First-principles data

[DFT (PBEsol)] LiNbO3-type GeO₃Zn in R3c: volume of the unit cell (hexagonal axes) = 287.4 Å³, number of formula units Z = 6
[r2SCAN+rVV10] F₆Hg₃O₂Ti in R-3m: conventional cell volume (hexagonal axes, Z = 3) = 510.5 Å³, volume per atom = 14.18 Å³
[AM05] PbGe in F-43m: unit cell volume = 253.6 Å³, number of atoms in the cell = 8
[MACE-MPA-0 (machine-learned potential)] Nb₃Ti in Fm-3m: conventional cell volume (16 atoms) = 288.1 Å³
[HSE06 hybrid DFT] MgPd4O8 in R-3m: unit-cell volume (hexagonal axes, Z = 3) = 483.9 Å³, volume per atom = 12.41 Å³
[r2SCAN meta-GGA] BiLu₅Ni₂ in I4/mcm: conventional cell volume = 737.0 Å³, number of formula units Z = 4, volume per atom = 23.03 Å³
[SevenNet-l3i5 (machine-learned potential)] BiSeTeTl in R3m: unit-cell volume (hexagonal axes) = 403.1 Å³, number of formula units Z = 3
[DFT (PBEsol)] CN₃RuTi₃ in P4mm: volume of the conventional unit cell = 76.24 Å³, number of formula units Z = 1